First-principles data

With r²SCAN+U+rVV10, we obtain for Cs4MnSb2Br12 (R-3m) an abs(C_Q) for Sb of 74.9 MHz and a maximum antimony nuclear quadrupole resonance (NQR) frequency of 22.5 MHz.
With r²SCAN+rVV10, we obtain for Ag2WS4 (silver tungsten sulfide) (I-42m, No. 121) an abs(C_Q) for S of 5.82 MHz and a maximum sulfur nuclear quadrupole resonance (NQR) frequency of 3.15 MHz.
Calculations on Ti2Co2Ir2ZnIn (P-4m2, No. 115) with r2SCAN yield an abs(C_Q) for Zn of 0.698 MHz, a maximum zinc nuclear quadrupole resonance (NQR) frequency of 0.210 MHz, an EFG V_zz (In) of 0.15 ×10²¹ V/m², an EFG asymmetry (In) of 0.00, an abs(C_Q) for In of 2.77 MHz and a maximum indium nuclear quadrupole resonance (NQR) frequency of 0.462 MHz.
Calculations on Cs3AlBi2 (Ibam, No. 72) with r²SCAN+rVV10 yield an abs(C_Q) for Bi of 458 MHz and a maximum bismuth nuclear quadrupole resonance (NQR) frequency of 76.0 MHz.